At the r2SCAN+rVV10, harmonic level, Li3Zn2Sn4 (P63/mmc) shows a highest phonon frequency calculated with r2SCAN of 295 cm-1, a lattice vibrational entropy (r2SCAN, T = 298 K) of 316.8 J/(mol K), a wavenumber of the largest imaginary mode at the r²SCAN level (written as negative, 0 if absent) of 0 cm-1, a single-axis r.m.s. atomic displacement √⟨u²⟩ of Zn at T = 0 K (r2SCAN with van der Waals correction) of 0.0484 Å, a zinc phonon band centre ω_av (r2SCAN) of 135 cm-1 and a Zn-sublattice mean force constant at the r2SCAN level of 80 N/m.

According to r2SCAN+rVV10, harmonic, HgZn3Te4 (Pmn21) has a highest phonon frequency calculated with r2SCAN of 202 cm-1, a lattice vibrational entropy (r2SCAN, T = 298 K) of 350.4 J/(mol K), a wavenumber of the largest imaginary mode at the r²SCAN level (written as negative, 0 if absent) of 0 cm-1, a 1D u_rms(Te) at 0 K (r2SCAN) of 0.04 Å, a tellurium phonon band centre ω_av (r2SCAN) of 115 cm-1 and a Te-sublattice mean force constant at the r2SCAN level of 120 N/m.

At the r2SCAN+rVV10, harmonic level, In4SbAs3 (P-43m) shows a highest phonon frequency calculated with r2SCAN of 219 cm-1, a lattice vibrational entropy (r2SCAN, T = 298 K) of 319.2 J/(mol K), a wavenumber of the largest imaginary mode at the r²SCAN level (written as negative, 0 if absent) of 0 cm-1, a 1D u_rms(Sb) at 0 K (r2SCAN) of 0.0395 Å, an antimony phonon band centre ω_av (r2SCAN) of 131 cm-1 and a Sb-sublattice mean force constant at the r2SCAN level of 152 N/m.

According to r2SCAN+rVV10, harmonic, Sc4SbTe3 (I4/mmm) has a highest phonon frequency calculated with r2SCAN of 226 cm-1, a lattice vibrational entropy (r2SCAN, T = 298 K) of 309.6 J/(mol K), a wavenumber of the largest imaginary mode at the r²SCAN level (written as negative, 0 if absent) of 0 cm-1, a 1D u_rms(Te) at 0 K (r2SCAN) of 0.0384 Å, a tellurium phonon band centre ω_av (r2SCAN) of 111 cm-1 and a Te-sublattice mean force constant at the r2SCAN level of 112 N/m.

At the r2SCAN+rVV10, harmonic level, Ba3Zn2Sb4 (C2/m) shows a highest phonon frequency calculated with r2SCAN of 185 cm-1, a lattice vibrational entropy (r2SCAN, T = 298 K) of 414.0 J/(mol K), a wavenumber of the largest imaginary mode at the r²SCAN level (written as negative, 0 if absent) of 0 cm-1, a single-axis r.m.s. atomic displacement √⟨u²⟩ of Zn at T = 0 K (r2SCAN with van der Waals correction) of 0.051 Å, a zinc phonon band centre ω_av (r2SCAN) of 116 cm-1 and a Zn-sublattice mean force constant at the r2SCAN level of 56 N/m.

At the r2SCAN+rVV10, harmonic level, HgGaSbTe (R3m) shows a highest phonon frequency calculated with r2SCAN of 215 cm-1, a lattice vibrational entropy (r2SCAN, T = 298 K) of 184.0 J/(mol K), a wavenumber of the largest imaginary mode at the r²SCAN level (written as negative, 0 if absent) of 0 cm-1, a 1D u_rms(Te) at 0 K (r2SCAN) of 0.0423 Å, a tellurium phonon band centre ω_av (r2SCAN) of 113 cm-1 and a Te-sublattice mean force constant at the r2SCAN level of 112 N/m.

According to r2SCAN+rVV10, harmonic, RbPt2Te3 (R-3m) has a highest phonon frequency calculated with r2SCAN of 188 cm-1, a lattice vibrational entropy (r2SCAN, T = 298 K) of 261.6 J/(mol K), a wavenumber of the largest imaginary mode at the r²SCAN level (written as negative, 0 if absent) of 0 cm-1, a 1D u_rms(Te) at 0 K (r2SCAN) of 0.038 Å, a tellurium phonon band centre ω_av (r2SCAN) of 130 cm-1 and a Te-sublattice mean force constant at the r2SCAN level of 144 N/m.

At the r2SCAN+rVV10, harmonic level, imiterite (Ag2HgS2) (P21/c) shows a highest phonon frequency calculated with r2SCAN of 346 cm-1, a lattice vibrational entropy (r2SCAN, T = 298 K) of 221.0 J/(mol K), a wavenumber of the largest imaginary mode at the r²SCAN level (written as negative, 0 if absent) of 0 cm-1, a 1D u_rms(Ag) at 0 K (r2SCAN) of 0.0551 Å, a silver phonon band centre ω_av (r2SCAN) of 72 cm-1 and an Ag-sublattice mean force constant at the r2SCAN level of 50 N/m.

According to r2SCAN+rVV10, harmonic, Ag4CdGe2S7 (Cc) has a highest phonon frequency calculated with r2SCAN of 428 cm-1, a lattice vibrational entropy (r2SCAN, T = 298 K) of 522 J/(mol K), a wavenumber of the largest imaginary mode at the r²SCAN level (written as negative, 0 if absent) of 0 cm-1, a 1D u_rms(Ge) at 0 K (r2SCAN) of 0.0432 Å, a germanium phonon band centre ω_av (r2SCAN) of 203 cm-1 and a Ge-sublattice mean force constant at the r2SCAN level of 244 N/m.

At the r2SCAN+rVV10, harmonic level, CuGa2AsTe2 (I-4m2) shows a highest phonon frequency calculated with r2SCAN of 262 cm-1, a lattice vibrational entropy (r2SCAN, T = 298 K) of 223.2 J/(mol K), a wavenumber of the largest imaginary mode at the r²SCAN level (written as negative, 0 if absent) of 0 cm-1, a 1D u_rms(Te) at 0 K (r2SCAN) of 0.0379 Å, a tellurium phonon band centre ω_av (r2SCAN) of 125 cm-1 and a Te-sublattice mean force constant at the r2SCAN level of 144 N/m.

At the r2SCAN+rVV10, harmonic level, Cd3ZnTe4 (P-43m) shows a highest phonon frequency calculated with r2SCAN of 182 cm-1, a lattice vibrational entropy (r2SCAN, T = 298 K) of 367.2 J/(mol K), a wavenumber of the largest imaginary mode at the r²SCAN level (written as negative, 0 if absent) of 0 cm-1, a 1D u_rms(Te) at 0 K (r2SCAN) of 0.0419 Å, a tellurium phonon band centre ω_av (r2SCAN) of 110 cm-1 and a Te-sublattice mean force constant at the r2SCAN level of 110 N/m.

According to r2SCAN+rVV10, harmonic, MgZnSe2 (Pmn21) has a highest phonon frequency calculated with r2SCAN of 331 cm-1, a lattice vibrational entropy (r2SCAN, T = 298 K) of 136.8 J/(mol K), a wavenumber of the largest imaginary mode at the r²SCAN level (written as negative, 0 if absent) of 0 cm-1, a single-axis r.m.s. atomic displacement √⟨u²⟩ of Zn at T = 0 K (r2SCAN with van der Waals correction) of 0.04929 Å, a zinc phonon band centre ω_av (r2SCAN) of 144 cm-1 and a Zn-sublattice mean force constant at the r2SCAN level of 97 N/m.

According to r2SCAN+rVV10, harmonic, Cd4ZnTe5 (R3m) has a highest phonon frequency calculated with r2SCAN of 189 cm-1, a lattice vibrational entropy (r2SCAN, T = 298 K) of 469 J/(mol K), a wavenumber of the largest imaginary mode at the r²SCAN level (written as negative, 0 if absent) of 0 cm-1, a tellurium phonon band centre ω_av (r2SCAN) of 108 cm-1 and a Te-sublattice mean force constant at the r2SCAN level of 106 N/m.

According to r2SCAN+rVV10, harmonic, chalcopyrite lithium gallium telluride (LiGaTe2) (I-42d) has a highest phonon frequency calculated with r2SCAN of 345 cm-1, a lattice vibrational entropy (r2SCAN, T = 298 K) of 149.6 J/(mol K), a wavenumber of the largest imaginary mode at the r²SCAN level (written as negative, 0 if absent) of 0 cm-1, a 1D u_rms(Te) at 0 K (r2SCAN) of 0.0437 Å, a tellurium phonon band centre ω_av (r2SCAN) of 100 cm-1 and a Te-sublattice mean force constant at the r2SCAN level of 105 N/m.

At the r2SCAN+rVV10, harmonic level, Nb3Te2 (I4/mmm) shows a highest phonon frequency calculated with r2SCAN of 270 cm-1, a lattice vibrational entropy (r2SCAN, T = 298 K) of 178.0 J/(mol K) and a r2SCAN+vdW most imaginary phonon frequency (negative, or 0 if there are no imaginary modes) of 0 cm-1.

At the r2SCAN+rVV10, harmonic level, sulvanite-type copper vanadium telluride (Cu3VTe4) shows a highest phonon frequency calculated with r2SCAN of 301 cm-1, a lattice vibrational entropy (r2SCAN, T = 298 K) of 301.6 J/(mol K), a wavenumber of the largest imaginary mode at the r²SCAN level (written as negative, 0 if absent) of 0 cm-1, a 1D u_rms(Te) at 0 K (r2SCAN) of 0.0388 Å, a tellurium phonon band centre ω_av (r2SCAN) of 122 cm-1 and a Te-sublattice mean force constant at the r2SCAN level of 142 N/m.